{"compound": "Mg3Ga", "space_group": "P63/mmc", "method": "r²SCAN", "450 nm reflectance [%]": 83, "550 nm reflectance [%]": 80, "633 nm reflectance [%]": 77, "650 nm reflectance [%]": 76}
{"compound": "In₃Al₂PSb₄", "space_group": "Cm, #8", "method": "r2SCAN+rVV10", "calculated band gap [eV]": 0.59}
{"compound": "P3₂21 SiO₂ (101̄0)/R3m InGaZnO₄ (112̄0) junction", "method": "r2SCAN+rVV10", "shortest distance across the interface [angstrom]": 1.64}
{"compound": "Ti5GaSb3", "space_group": "P63/mcm", "method": "r²SCAN", "mean Bader effective charge QB of Ti [e]": 1.09, "mean Bader effective charge QB of Ga [e]": -1.02, "mean Bader effective charge QB of Sb [e]": -1.48}
{"compound": "PtFe₁₅", "space_group": "Pm3̄m, #221", "system": "+1% uniaxial strain along [001]", "method": "GGA-PBEsol", "V/N [Å³ per atom]": 11.4}
{"compound": "Mn₂Ti₃GaS₈", "space_group": "R3̄m, #166", "method": "GGA-PBEsol", "remark": "not the ground state", "V/N [Å³ per atom]": 18.2}
{"compound": "Pb₃Sn₃S₂Se₄", "space_group": "P3̄m1, #164", "method": "PET-OMAD-S (machine-learned potential)", "ΔHf [eV atom⁻¹]": -0.49}
{"compound": "VCr₇", "space_group": "I4/mmm, #139", "system": "at 6 GPa", "method": "HISS", "V/N [Å³ per atom]": 11.0}
{"compound": "Er₂MoO₆", "space_group": "C2/c, #15", "method": "r²SCAN", "remark": "4f levels left out", "E_hull [meV per atom]": 0.0, "ρ [g/cm³]": 7.87}
{"compound": "Ca2HgZnSe4", "space_group": "R3m", "method": "PET-MAD-S 1.6 (machine-learned potential)", "lowest optical-branch frequency at the BZ center (negative for an imaginary mode) [1/cm]": 15.69}
{"compound": "Ag₆ReCl₁₂", "space_group": "R3̄, #148", "method": "r2SCAN+rVV10", "DOS at EF with SOC [per eV per atom]": 0.41}
{"compound": "V₂Cu₃Sb₄", "space_group": "P6₃/mmc, #194", "system": "(213̄0) facet", "method": "r²SCAN", "WF [eV]": 4.67}
{"compound": "Ag₂Se", "space_group": "Cmcm, #63", "method": "r²SCAN", "ΔHf [eV atom⁻¹]": -0.11, "experimental value": "Ag2Se (P212121): formation enthalpy -38 kJ/mol, or -0.131 eV/atom (298 K)"}
{"compound": "Pt₂Al₃", "space_group": "P3̄m1, #164", "method": "PBEsol with spin–orbit coupling", "ρ(300 K) [μΩ·cm]": 7.0}
{"compound": "amorphous Sb5Se87Te8", "method": "r2SCAN+rVV10", "remark": "a learned potential made the glass", "harmonic cV at 500 K [J/(g K)]": 0.289, "harmonic cV at 600 K [J/(g K)]": 0.290}
{"compound": "R3̄m CuInO₂ (011̄2) covered by I4₁/a NbO₂ (100)", "method": "r2SCAN+rVV10 with HSE06 band edges", "valence band offset of NbO₂ with respect to CuInO₂ [eV]": 0.52, "conduction band offset of NbO₂ with respect to CuInO₂ [eV]": 0.35}
{"compound": "PTeI", "space_group": "R3m", "method": "HSE06+D3", "ΔHf [eV atom⁻¹]": 0.08}
{"compound": "Na₃Li₃HgCl₈", "space_group": "R3̄m, #166", "method": "r²SCAN", "mean Na Bader volume [Å3]": 9.0, "mean Li Bader volume [Å3]": 3.9, "mean Hg Bader volume [Å3]": 19.3, "mean Cl Bader volume [Å3]": 32.1}
{"compound": "LaInS₃", "space_group": "Pnma, #62", "system": "Sᵢ defect", "method": "r2SCAN with HSE06 band edges", "E_ZPL (electron capture, initial charge +2) [eV]": 1.02, "classical electron capture barrier ΔEb (initial charge +2) [eV]": 0.00}
{"compound": "Cu₃ZnV₄O₁₄", "space_group": "P1, #1", "system": "temperature: 300", "method": "HSE", "remark": "without scattering by spins", "lattice thermal conductivity (LTC) along the highest-LTC direction, HSE06-BTE, 300 K [W/mK]": 2.31, "directionally averaged lattice thermal conductivity κL of the isotopically pure crystal at 300 K from the HSE06 phonon BTE [W/mK]": 1.79, "κL along a at 300 K (HSE06, BTE) [W/mK]": 1.73, "lattice thermal conductivity κb at 300 K from HSE06 BTE calculations [W/mK]": 1.63, "lattice thermal conductivity along the c axis at 300 K (BTE, HSE06) [W/mK]": 2.29}
{"compound": "Pb₄CoCuAg₂N₂", "space_group": "I4/mmm, #139", "method": "HSE", "lowest optical-branch frequency at the BZ center (negative for an imaginary mode) [1/cm]": -26.23}
{"compound": "Cr3MoSe8", "space_group": "Pm", "method": "r2SCAN+rVV10", "root-mean-square displacement of selenium atoms along a at 298 K [angstrom]": 0.086, "r.m.s. amplitude of vibration of selenium parallel to the b axis at 298 K [angstrom]": 0.085, "root-mean-square displacement of selenium along the c axis at 298 K [angstrom]": 0.087}
{"compound": "PbZnSeTe", "space_group": "Cc, #9", "method": "PET-OMAD-S (machine-learned potential)", "polycrystalline shear modulus in the Voigt-Reuss-Hill approximation [GPa]": 13.26, "isotropic Young's modulus in the Voigt–Reuss–Hill (VRH) scheme [GPa]": 35.11, "isotropic Poisson ratio (VRH)": 0.324, "polycrystalline longitudinal sound velocity [km s⁻¹]": 2.686, "S-wave velocity of the polycrystalline material [km s⁻¹]": 1.372, "ΘD (elastic) [K]": 150.3}
{"compound": "FeNiAu₂", "space_group": "P4mm, #99", "method": "HSE", "density of states within about 0.4 eV of the Fermi energy [states/eV per atom]": 0.324, "near-EF spin polarization [%]": -29.76, "maximum local spin moment [μB]": 3.473}
{"compound": "Ta2MoRh", "space_group": "Fm-3m", "method": "r²SCAN", "ρ(300 K) [μΩ·cm]": 30.0}
{"compound": "BaAg2CuV2O8", "space_group": "P-1", "system": "neutral Ba vacancy, Ba-rich", "method": "r²SCAN", "formation energy of the unrelaxed defect [eV]": 10.33}
{"compound": "Sr₃Ag₂Br₈", "space_group": "C2/m, #12", "method": "r2SCAN+rVV10 shifted to the HSE06 gap", "static refractive index n(0)": 1.81, "ε∞": 3.28, "589 nm refractive index": 1.85, "long-wavelength refractive-index anisotropy": 0.038, "Δn at 589 nm": 0.041, "Abbe's number": 29}
{"compound": "KH₄C₂PO₆", "space_group": "P2₁, #4", "method": "r²SCAN", "second-order elastic constant C11 [GPa]": 24.1, "second-order elastic constant C12 [GPa]": 11.3, "second-order elastic constant C13 [GPa]": 17.3, "second-order elastic constant C22 [GPa]": 49.1, "second-order elastic constant C23 [GPa]": 10.7, "second-order elastic constant C33 [GPa]": 46.2}
{"compound": "Ti2Be2C3", "space_group": "P-3m1", "system": "(01-17) surface", "method": "r²SCAN", "specific surface energy [J/m²]": 1.93}
{"compound": "ZnAlPSe", "space_group": "R3m, #160", "system": "P_{Se} defect", "method": "r2SCAN with HSE06 band edges", "unpaired electron count at charge 0": 1, "unpaired electron count at charge -1": 0.00}
{"compound": "F4̄3m GaAs (110) covered by I4̄2d ZnSnAs₂ (110)", "method": "r2SCAN+rVV10 with dielectric-dependent hybrid r2SCAN band edges", "remark": "not checked against measurements", "valence band offset of ZnSnAs₂ with respect to GaAs [eV]": 0.15, "conduction band offset of ZnSnAs₂ with respect to GaAs [eV]": -0.58}
{"compound": "Ga4Bi3Sb", "space_group": "I4mm", "system": "on the lattice of In4Bi3Sb", "method": "GGA-PBEsol", "remark": "doubtful", "density of states within about 0.2 eV of the Fermi energy [states/eV per atom]": 0.367}